{"formula": "orthorhombic CrPd5Cu2", "sg": "Pbam", "xc": "r²SCAN", "magnetic moment [μB/formula unit]": 3.23}
{"formula": "Ga7C", "sg": "Fmm2", "xc": "r²SCAN", "magnetic moment [μB/formula unit]": 0.00}
{"formula": "Mg2NiRh2Sn4", "sg": "P-3m1", "xc": "r²SCAN", "magnetic moment [μB/formula unit]": 0.00}
{"formula": "tetragonal SrRuO4", "sg": "I4_1/a", "xc": "r²SCAN", "magnetic moment [μB/formula unit]": 0.00}
{"formula": "tetragonal Rb3CrO4", "sg": "I-42m", "xc": "r²SCAN", "magnetic moment [μB/formula unit]": 1.00}
{"formula": "MnCr2O4", "sg": "F-43m", "xc": "DFT-LDA", "remark": "another spin order may be lower", "magnetic moment [μB/formula unit]": 6.00}
{"formula": "MnTe", "sg": "Fm-3m", "xc": "DFT-LDA", "remark": "not the ground state", "magnetic moment [μB/formula unit]": 4.22}
{"formula": "monoclinic Be2Ga5AlI12", "sg": "P2_1", "xc": "r2SCAN+rVV10", "magnetic moment [μB/formula unit]": 0.00}
{"formula": "monoclinic PdTeS", "sg": "Pc", "xc": "r²SCAN", "magnetic moment [μB/formula unit]": 0.00}
{"formula": "monoclinic MgNi2O3", "sg": "C2/m", "xc": "HSE", "remark": "another spin order may be lower", "magnetic moment [μB/formula unit]": 3.99}
{"formula": "orthorhombic SrPdZn2", "sg": "Cmcm", "xc": "r²SCAN", "magnetic moment [μB/formula unit]": 0.00}
{"formula": "hexagonal LaPt2Al", "sg": "P6_3/mmc", "xc": "r²SCAN", "magnetic moment [μB/formula unit]": 0.00}
{"formula": "CaTi4SiN3", "sg": "Cmcm", "xc": "r²SCAN", "magnetic moment [μB/formula unit]": 0.00}
{"formula": "monoclinic potassium pentafluoromanganate(III)", "sg": "C2/m", "xc": "r²SCAN", "remark": "other calculations of this phase find no net moment", "magnetic moment [μB/formula unit]": 4.0}
{"formula": "Cu2HgGeTe2Se2", "sg": "C2", "xc": "r2SCAN+rVV10", "magnetic moment [μB/formula unit]": 0.00}
{"formula": "tetragonal Sc3Zr2Ag", "sg": "P4/mmm", "xc": "r²SCAN", "magnetic moment [μB/formula unit]": 0.00}
{"formula": "Fe3CoPt4", "sg": "C2/m", "xc": "r2SCAN-L", "remark": "another spin order may be lower", "magnetic moment [μB/formula unit]": 12.24}
{"formula": "tetragonal HfMn2Ga5", "sg": "I4/mmm", "xc": "r²SCAN", "remark": "the magnetic order is undecided", "magnetic moment [μB/formula unit]": 6.10}
{"formula": "hexagonal CaAs2O6", "sg": "P6_3/mcm", "xc": "r²SCAN", "magnetic moment [μB/formula unit]": 0.00}
{"formula": "monoclinic Cr5Te8", "sg": "C2/m", "xc": "GGA-PBE", "magnetic moment [μB/formula unit]": 8.41}
{"formula": "monoclinic CoAu2Mo2Te5", "sg": "P2_1/m", "xc": "r2SCAN+rVV10", "magnetic moment [μB/formula unit]": 1.01}
{"formula": "tetragonal K2NiBr5", "sg": "I4mm", "xc": "MS1", "remark": "another spin order may be lower", "magnetic moment [μB/formula unit]": 1.00}
{"formula": "tetragonal Zn2Au2O3", "sg": "I4_1/amd", "xc": "r²SCAN", "magnetic moment [μB/formula unit]": 0.00}
{"formula": "tetragonal Ag2CdVTe4", "sg": "I-42m", "xc": "r²SCAN", "remark": "another spin order may be lower", "magnetic moment [μB/formula unit]": 1.02}
{"formula": "orthorhombic InSbSeS2", "sg": "Pnma", "xc": "r2SCAN+rVV10", "magnetic moment [μB/formula unit]": 0.00}
{"formula": "rhombohedral Rb4Ac3PuO8", "sg": "R-3m", "xc": "r²SCAN", "magnetic moment [μB/formula unit]": 5.00}
{"formula": "Sc2CuAl", "sg": "Fm-3m", "xc": "r²SCAN", "magnetic moment [μB/formula unit]": 0.00}
{"formula": "cubic LiMgPtSn", "sg": "F-43m", "xc": "r2SCAN+rVV10", "magnetic moment [μB/formula unit]": 0.00}
{"formula": "monoclinic Mn5S8", "sg": "C2/m", "xc": "GGA-PBEsol", "magnetic moment [μB/formula unit]": 1.84}
{"formula": "monoclinic Ta3V10S24", "sg": "Cm", "xc": "r²SCAN", "remark": "the magnetic order is undecided", "magnetic moment [μB/formula unit]": 3.00}
{"formula": "tetragonal Cu3ZnAl2Si5AsP12", "sg": "I-4", "xc": "r²SCAN", "magnetic moment [μB/formula unit]": 0.00}
{"formula": "tetragonal Fe3Si4", "sg": "I4/mmm", "xc": "GGA-PBEsol", "remark": "another spin order may be lower", "magnetic moment [μB/formula unit]": 1.93}